Calculated properties

r2SCAN with HSE06 band edges run on Hf3SiO8 (I-42m), N on O's site, site 8i at 0.2 0.2 0.42 finished: N_unpaired (q = +3) = 0.00, N_unpaired (q = +2) = 1, N_unpaired (q = +1) = 0.00, N_unpaired (q = 0) = 1, N_unpaired (q = -1) = 0.00
r2SCAN with HSE06 band edges run on Na4CdU3N8 (R-3m, no. 166), O_N defect, site 18h at 0.15 0.85 0.1 (remark: further charges may be stable) finished: N_unpaired (q = +1) = 0.00, N_unpaired (q = 0) = 1
r2SCAN+rVV10 with HSE06 band edges run on Bi4In2S9 (P-3c1), Sn on In's site finished: N_unpaired (q = +1) = 0.00, N_unpaired (q = 0) = 1, N_unpaired (q = -1) = 0.00
r2SCAN with HSE06 band edges run on silver tantalate (AgTaO3) (R-3c, no. 167), v_Ta defect finished: N_unpaired (q = +3) = 4, N_unpaired (q = -3) = 2, N_unpaired (q = -5) = 0.00
r2SCAN with HSE06 band edges run on strontium gallate (SrGa2O4) (P2_1/c, no. 14), O_i defect (remark: further charges may be stable) finished: N_unpaired (q = +1) = 1, N_unpaired (q = 0) = 0.00, N_unpaired (q = -2) = 0.00
r2SCAN with HSE06 band edges run on aluminum nitride (AlN), P_N defect finished: N_unpaired (q = +3) = 1, N_unpaired (q = +2) = 0.00, N_unpaired (q = +1) = 1, N_unpaired (q = 0) = 0.00
r2SCAN with HSE06 band edges run on magnesium tin nitride (MgSnN2) (Pna2_1, no. 33), Mg_Sn defect finished: N_unpaired (q = -1) = 1, N_unpaired (q = -2) = 0.00
r2SCAN with HSE06 band edges run on magnesium germanium nitride (MgGeN2) (Cm, no. 8), Ge_i defect (remark: further charges may be stable) finished: N_unpaired (q = +4) = 0.00, N_unpaired (q = +2) = 0.00, N_unpaired (q = +1) = 1, N_unpaired (q = 0) = 0.00
r2SCAN+rVV10 with HSE06 band edges run on AgAlSiSe4 (I-4, no. 82), Se_Al defect (remark: further charges may be stable) finished: N_unpaired (q = +1) = 0.00, N_unpaired (q = 0) = 1, N_unpaired (q = -1) = 0.00, N_unpaired (q = -3) = 0.00
r2SCAN with HSE06 band edges run on ordered MgSe0.8S0.2 (Immm, no. 71), Al_Mg defect, site 2a at 0 0 0 (remark: further charges may be stable) finished: N_unpaired (q = +1) = 0.00, N_unpaired (q = 0) = 1
r2SCAN with HSE06 band edges run on Na4MgTeO6 (C2, no. 5), Li_Mg defect (remark: further charges may be stable) finished: N_unpaired (q = 0) = 1, N_unpaired (q = -1) = 0.00
r2SCAN with HSE06 band edges run on Ru3Al2Si3 (P-1), Al on Ru's site, site 2i at 0.37 0.03 0.23 (remark: further charges may be stable) finished: N_unpaired (q = +1) = 0.00, N_unpaired (q = 0) = 1